DFT results

We ran r2SCAN+rVV10 on CdSbSe2Cl [C2/m] and found that its n(Cd 4d) per atom summed over filled states is 10, its Cd 4d-band center vs. VBM (occupied states) is -8.05 eV, its n(Sb 5s) per atom summed over filled states is 1.9, its Sb 5s-band center vs. VBM (occupied states) is -8.17 eV, its n(Sb 5p) per atom summed over filled states is 2.4 and its n(Se 4p) per atom summed over filled states is 4.7.

When C₁₄H₁₂Br₂O₆Zn [C2/c] is calculated with r2SCAN+rVV10, the n(Zn 3d) per atom summed over filled states is 10, the Zn 3d-band center vs. VBM (occupied states) is -4.33 eV, the n(H 1s) per atom summed over filled states is 0.6, the H 1s-band center vs. VBM (occupied states) is -5.88 eV, the n(C 2p) per atom summed over filled states is 2.7 and the C 2p-band center vs. VBM (occupied states) is -4.43 eV.